Computed values

Fe$_{6}$MnAs (I4/mmm) | r2SCAN | total spin moment: 18.39 μB per formula unit